First-principles data

Crystal; Symmetry; Functional; Spectral extent of optical hyperbolicity [eV]; Interband ε_2 averaged over 800–2500 nm
MgNi2Ga; P4/mmm; r2SCAN; 0.00; 10
PdAu2Bi4; C2/m; r²SCAN+rVV10; 0.00; 59
La2Cu5Ga3; Ibam; r2SCAN; 0.00; 45
Sn6SbAs2Te3; C2/m, No. 12; r²SCAN+rVV10; 0.00; 29
ScVFe; Imma, No. 74; r2SCAN; 0.00; 44
Sr3Zn4Ge2; C2/m, No. 12; r2SCAN; 0.00; 17
Li2Mg3Ir2Al; P-4m2, No. 115; r2SCAN; 0.00; 33
Ca4PdZn; P4/mmm, No. 123; r2SCAN; 0.00; 29
NbRhAuZn; P4mm; r2SCAN; 0.00; 44
Mg6Cu6Zn; P6/mmm, No. 191; r2SCAN; 0.00; 52
CaMg3; P63/mmc; r2SCAN; 0.00; 42
AgCu5S4; Pmmn; r2SCAN; 0.00; 11